Q: What does r2SCAN give for iridium palladium phosphide (IrPdP) (space group P4/nmm)?
A: The distance to the convex hull is 18 meV atom⁻¹, the cohesive energy (E_coh) is 5.38 eV atom⁻¹, the density of states at the Fermi energy is 0.16 per eV per atom, the bare Sommerfeld coefficient is 1.14 mJ/(mol K²), the ρ_calc is 12.3 g/cm3 and the heat of formation with spin-orbit effects included is -0.485 eV atom⁻¹.

Task: estimate the r²SCAN+rVV10 result for calcium yttrium scandium telluride (Ca3Y2ScTe6) (space group C2/m).
Answer: distance to the convex hull 44 meV atom⁻¹, cohesive energy (E_coh) 4.55 eV atom⁻¹, density of states at the Fermi energy 0.46 per eV per atom, bare Sommerfeld coefficient 13.0 mJ/(mol K²), ρ_calc 5.21 g/cm3 and heat of formation with spin-orbit effects included -1.663 eV atom⁻¹

Q: What does r2SCAN give for intermetallic YNiSn2 (space group Pnma)?
A: The distance to the convex hull is 0.0 meV atom⁻¹, the cohesive energy (E_coh) is 4.42 eV atom⁻¹, the density of states at the Fermi energy is 0.33 per eV per atom, the bare Sommerfeld coefficient is 3.12 mJ/(mol K²), the ρ_calc is 7.39 g/cm3 and the heat of formation with spin-orbit effects included is -0.600 eV atom⁻¹.

Q: What does r2SCAN give for silver germanide (Ag8Ge) (space group I4/mmm)?
A: The distance to the convex hull is 63 meV atom⁻¹, the cohesive energy (E_coh) is 2.92 eV atom⁻¹, the density of states at the Fermi energy is 0.25 per eV per atom, the bare Sommerfeld coefficient is 5.31 mJ/(mol K²) and the ρ_calc is 9.98 g/cm3.

Q: What does r2SCAN give for double perovskite OsLa2LiO6?
A: The phonon entropy at 50 K is 18 J/(mol K), the phonon entropy at 100 K is 60 J/(mol K), the phonon entropy at 200 K is 147 J/(mol K), the phonon entropy at 298 K is 220 J/(mol K), the phonon entropy at 600 K is 374 J/(mol K) and the phonon entropy at 1000 K is 496 J/(mol K).

Task: estimate the PBEsol+DMFT result for tetragonal rutile vanadium dioxide (VO2).
Answer: electronic heat capacity coefficient 21.351 mJ/(mol K²)

Task: estimate the r2SCAN result for intermetallic Sc3TaRh12 (space group P4/mmm).
Answer: distance to the convex hull 9 meV atom⁻¹, cohesive energy (E_coh) 5.98 eV atom⁻¹, density of states at the Fermi energy 0.86 per eV per atom, bare Sommerfeld coefficient 32.3 mJ/(mol K²), ρ_calc 10.94 g/cm3 and heat of formation with spin-orbit effects included -0.642 eV atom⁻¹

Task: estimate the r²SCAN+U result for Ba2CaFeO6 (space group Fm-3m).
Answer: heat capacity at constant volume (50 K) 43 J/(mol K), heat capacity at constant volume (100 K) 103 J/(mol K), heat capacity at constant volume (200 K) 176 J/(mol K), heat capacity at constant volume (298 K) 208 J/(mol K), heat capacity at constant volume (600 K) 238 J/(mol K) and heat capacity at constant volume (1000 K) 245 J/(mol K)

Q: What does PBEsol give for Al3GaP3As (space group Pm)?
A: The minimum optical phonon frequency ω_min at the Γ point (imaginary modes negative) is 77.17 cm^-1, the mean linear expansion coefficient α at 300 K is 3.907 ×10⁻⁶ K⁻¹, the Gruneisen gamma at 300 K is 0.573, the heat capacity Cp at 300 K is 170.88 J/(mol K) and the 298.15 K entropy is 190.88 J/(mol K).

Task: estimate the r²SCAN+rVV10 result for manganese niobium sulfide (MnNbS4) (space group C2/m).
Answer: distance to the convex hull 74 meV atom⁻¹, cohesive energy (E_coh) 4.71 eV atom⁻¹, density of states at the Fermi energy 0.32 per eV per atom, bare Sommerfeld coefficient 4.56 mJ/(mol K²) and ρ_calc 3.94 g/cm3

Q: What does r2SCAN give for V5Au (space group Cmmm)?
A: The distance to the convex hull is 30 meV atom⁻¹, the cohesive energy (E_coh) is 4.52 eV atom⁻¹, the density of states at the Fermi energy is 0.78 per eV per atom, the bare Sommerfeld coefficient is 11.10 mJ/(mol K²), the ρ_calc is 8.89 g/cm3 and the heat of formation with spin-orbit effects included is -0.079 eV atom⁻¹.

Task: estimate the r2SCAN result for titanium rhodium silicide (Ti2Rh5Si) (space group Pbam).
Answer: distance to the convex hull 0.0 meV atom⁻¹, cohesive energy (E_coh) 6.10 eV atom⁻¹, density of states at the Fermi energy 0.42 per eV per atom, bare Sommerfeld coefficient 8.00 mJ/(mol K²) and ρ_calc 9.68 g/cm3

Task: estimate the r²SCAN+U result for magnesium nickel fluoride (Mg2NiF6) (space group P42/mnm).
Answer: heat capacity at constant volume (50 K) 18.9 J/(mol K), heat capacity at constant volume (100 K) 70.2 J/(mol K), heat capacity at constant volume (200 K) 148.5 J/(mol K), heat capacity at constant volume (298 K) 182.7 J/(mol K), heat capacity at constant volume (600 K) 212.4 J/(mol K) and heat capacity at constant volume (1000 K) 220.5 J/(mol K)

Q: What does r2SCAN give for uranium osmium boride (UOs3B2) (space group P6/mmm)?
A: The distance to the convex hull is 0.0 meV atom⁻¹, the cohesive energy (E_coh) is 7.44 eV atom⁻¹, the density of states at the Fermi energy is 0.40 per eV per atom, the bare Sommerfeld coefficient is 5.64 mJ/(mol K²), the ρ_calc is 17.45 g/cm3 and the heat of formation with spin-orbit effects included is -0.421 eV atom⁻¹.

Q: What does r²SCAN+rVV10 give for yttrium telluride (YTe2) (space group Immm)?
A: The distance to the convex hull is 21 meV atom⁻¹, the cohesive energy (E_coh) is 4.51 eV atom⁻¹, the density of states at the Fermi energy is 0.31 per eV per atom, the bare Sommerfeld coefficient is 2.19 mJ/(mol K²), the ρ_calc is 6.27 g/cm3 and the heat of formation with spin-orbit effects included is -1.394 eV atom⁻¹.

Q: What does r²SCAN+rVV10 give for Cs2CuPdCl6 (space group I4/mmm)?
A: The distance to the convex hull is 8 meV atom⁻¹, the cohesive energy (E_coh) is 3.25 eV atom⁻¹, the density of states at the Fermi energy is 0.17 per eV per atom, the bare Sommerfeld coefficient is 3.9 mJ/(mol K²) and the ρ_calc is 4.38 g/cm3.

Q: What does r²SCAN+U give for potassium iron tantalum oxide (K3FeTa2O9) (space group P-3m1)?
A: The distance to the convex hull is 127 meV atom⁻¹, the density of states at the Fermi energy is 0.31 per eV per atom, the bare Sommerfeld coefficient is 11.1 mJ/(mol K²), the ρ_calc is 5.85 g/cm3 and the heat of formation with spin-orbit effects included is -2.371 eV atom⁻¹.

Q: What does r²SCAN+rVV10 give for CaScSb (space group I4/mmm)?
A: The distance to the convex hull is 0.0 meV atom⁻¹, the cohesive energy (E_coh) is 4.08 eV atom⁻¹, the density of states at the Fermi energy is 0.49 per eV per atom, the bare Sommerfeld coefficient is 3.42 mJ/(mol K²), the ρ_calc is 4.19 g/cm3 and the heat of formation with spin-orbit effects included is -1.006 eV atom⁻¹.

Task: estimate the PBEsol+DMFT result for hafnium vanadium tin selenide (Hf2VSnSe8) (space group P2/m) (remark: not the ground state).
Answer: electronic heat capacity coefficient 31.86 mJ/(mol K²)

Q: What does r2SCAN give for Pt7Ag6 (space group R-3m)?
A: The distance to the convex hull is 66 meV atom⁻¹, the cohesive energy (E_coh) is 4.39 eV atom⁻¹, the density of states at the Fermi energy is 0.47 per eV per atom, the bare Sommerfeld coefficient is 14.4 mJ/(mol K²), the ρ_calc is 15.07 g/cm3 and the heat of formation with spin-orbit effects included is 0.008 eV atom⁻¹.

Q: What does r2SCAN give for LaV2Al20 (space group Fd-3m)?
A: The phonon entropy at 50 K is 28 J/(mol K), the phonon entropy at 100 K is 138 J/(mol K), the phonon entropy at 200 K is 384 J/(mol K), the phonon entropy at 298 K is 577 J/(mol K), the phonon entropy at 600 K is 952 J/(mol K) and the phonon entropy at 1000 K is 1240 J/(mol K).

Task: estimate the r2SCAN result for Mn3Au5 (space group P4/mmm).
Answer: distance to the convex hull 2 meV atom⁻¹, cohesive energy (E_coh) 3.66 eV atom⁻¹, density of states at the Fermi energy 0.33 per eV per atom, bare Sommerfeld coefficient 6.24 mJ/(mol K²), ρ_calc 14.31 g/cm3 and heat of formation with spin-orbit effects included -0.329 eV atom⁻¹

Q: What does PET-OMAD-S (machine-learned potential) give for mercury phosphide (HgP2) (space group Pna21)?
A: The minimum optical phonon frequency ω_min at the Γ point (imaginary modes negative) is 41.19 cm^-1, the mean linear expansion coefficient α at 300 K is 12.23 ×10⁻⁶ K⁻¹, the Gruneisen gamma at 300 K is 1.397, the heat capacity Cp at 300 K is 67.26 J/(mol K) and the 298.15 K entropy is 98.85 J/(mol K).

Q: What does PBEsol+DMFT give for A15 V3Si (space group Pm-3n)?
A: The electronic heat capacity coefficient is 24.548 mJ/(mol K²).
Experimentally, V3Si (Pm-3n) has a Sommerfeld coefficient of 55.2 mJ/(mol K²) (A15, normal state extrapolated to 0 K, specific heat).